Calculated properties

Task: estimate the mTASK result for Mn_Nb in fergusonite lutetium niobate (1 in 4).
Answer: theoretical maximum bandgap in the neighbourhood of the Fermi energy 1.895 eV and theoretical HOMO-LUMO energy gap ΔEHL 1.895 eV

Task: estimate the DFT-HSE06 result for Sn_Al in InAlS2 [Ima2] (1 in 8).
Answer: theoretical maximum bandgap in the neighbourhood of the Fermi energy 0.997 eV and theoretical HOMO-LUMO energy gap ΔEHL 0.000 eV

Task: estimate the DFT-HSE06 result for In3Ga2As3Sb2 [I-4m2].
Answer: theoretical maximum bandgap in the neighbourhood of the Fermi energy 0.224 eV and theoretical HOMO-LUMO energy gap ΔEHL 0.224 eV

Task: estimate the DFT-HSE06 result for neutral O_i in Sr4TiCoO8 [Cmmm] (28-atom cell).
Answer: theoretical maximum bandgap in the neighbourhood of the Fermi energy 2.123 eV, theoretical HOMO-LUMO energy gap ΔEHL 2.123 eV and maximum spin magnetic moment on a single atom 0.982 Bohr magnetons

Task: estimate the DFT-HSE06 result for W_Pu in Na3PuO4 [Fmmm] (1 in 4).
Answer: theoretical maximum bandgap in the neighbourhood of the Fermi energy 1.256 eV, theoretical HOMO-LUMO energy gap ΔEHL 1.256 eV, total magnetization of the cell 10 Bohr magnetons and maximum spin magnetic moment on a single atom 4.101 Bohr magnetons

Task: estimate the DFT-HSE06 result for Be_Al (next to 2 As and 2 P) in Ga4Al3P3As4 [Cm] (1 in 6).
Answer: theoretical maximum bandgap in the neighbourhood of the Fermi energy 1.819 eV and theoretical HOMO-LUMO energy gap ΔEHL 0.000 eV

Q: What does HISS give for neutral C_Cu in Cu2PtC6N8H6 [P-3m1] (69-atom cell)?
A: The theoretical maximum bandgap in the neighbourhood of the Fermi energy is 4.040 eV, the theoretical HOMO-LUMO energy gap ΔEHL is 4.040 eV, the total magnetization of the cell is 1 Bohr magnetons and the maximum spin magnetic moment on a single atom is 0.672 Bohr magnetons.

Q: What does DFT-HSE06 give for neutral V_Al (site 1 of 4) in In4Al4P5Sb3 [Pm] (64-atom cell)?
A: The theoretical maximum bandgap in the neighbourhood of the Fermi energy is 0.720 eV and the theoretical HOMO-LUMO energy gap ΔEHL is 0.000 eV.

Task: estimate the DFT-PBEsol result for F_O (next to 2 Sn and 2 Zn) in Zn4HfSnO8 [P2/m] (1 in 16).
Answer: theoretical maximum bandgap in the neighbourhood of the Fermi energy 1.313 eV and theoretical HOMO-LUMO energy gap ΔEHL 0.000 eV

Task: estimate the DFT-HSE06 result for neutral Al_P (next to 4 Al) in In2Al3P2As3 [Cm] (30-atom cell) (remark: doubtful).
Answer: theoretical maximum bandgap in the neighbourhood of the Fermi energy 0.768 eV, total magnetization of the cell 0.250 Bohr magnetons and maximum spin magnetic moment on a single atom 0.050 Bohr magnetons

Task: estimate the r²SCAN+D3(BJ) result for neutral H_i in AlB6N7 [C2] (56-atom cell) (remark: doubtful: the cell isn't fully relaxed).
Answer: theoretical maximum bandgap in the neighbourhood of the Fermi energy 2.950 eV and theoretical HOMO-LUMO energy gap ΔEHL 1.118 eV

Q: What does DFT-PBEsol give for a 2D form of ScOCl (scandium oxychloride)?
A: The theoretical maximum bandgap in the neighbourhood of the Fermi energy is 4.259 eV and the theoretical HOMO-LUMO energy gap ΔEHL is 4.259 eV.